formula & symmetry & case & functional & remark & result \\
\hline
Ag$_{2}$CdSiS$_{3}$Te & Cm, #8 & +2.4% (001) biaxial strain, out-of-plane dimension fixed & PET-MAD-S 1.6 (machine-learned potential) & - & elastic strain energy 8.806 meV/atom; average in-plane stress (σ$_{xx}$ + σ$_{yy}$)/2 (tensile > 0) 2.337 GPa \\
KSr$_{2}$O$_{6}$I & R$\bar{3}$, #148 & (11$\bar{2}$0) in-plane biaxial strain of -1.5% & LDA & doubtful: the cells may differ in a second way, such as a distortion that only some of them made, so their differences needn't come from the stated change & elastic strain energy 1.384 meV/atom; average in-plane stress (σ$_{xx}$ + σ$_{yy}$)/2 (tensile > 0) -1.623 GPa \\
K$_{2}$RbBiF$_{6}$ & R3, #146 & +3% (11$\bar{2}$0) biaxial strain, out-of-plane dimension fixed & LDA & - & elastic strain energy 7.134 meV/atom; average in-plane stress (σ$_{xx}$ + σ$_{yy}$)/2 (tensile > 0) 1.860 GPa \\
Si2GeSn & R3m & +2.4% biaxial strain in the (0001) plane, other dimensions held & PET-MAD-S 1.6 (machine-learned potential) & - & elastic strain energy 13.35 meV/atom; average in-plane stress (σ$_{xx}$ + σ$_{yy}$)/2 (tensile > 0) 3.493 GPa \\
Y$_{5}$InN$_{6}$ & P2/m, #10 & +2.4% (010) biaxial strain, out-of-plane dimension fixed & r2SCAN & - & elastic strain energy 20.10 meV/atom; average in-plane stress (σ$_{xx}$ + σ$_{yy}$)/2 (tensile > 0) 8.860 GPa \\
MgCdO$_{2}$ & R$\bar{3}$m, #166 & (0001) in-plane biaxial strain of -1% & mBEEF & - & elastic strain energy 2.260 meV/atom; average in-plane stress (σ$_{xx}$ + σ$_{yy}$)/2 (tensile > 0) -2.997 GPa \\
RbPrSe$_{2}$ & R$\bar{3}$m, #166 & (10$\bar{1}$0) in-plane biaxial strain of +1.6% & MACE-MPA-0 (machine-learned potential) & - & elastic strain energy 3.585 meV/atom; average in-plane stress (σ$_{xx}$ + σ$_{yy}$)/2 (tensile > 0) 1.034 GPa \\
Ag$_{3}$NO$_{3}$Se & R3c, #161 & under uniaxial strain of +1.5% in the [1$\bar{1}$00] direction & PBEsol & - & elastic strain energy 0.241 meV/atom; longitudinal stress in uniaxial tension (+) or compression (−) 0.356 GPa \\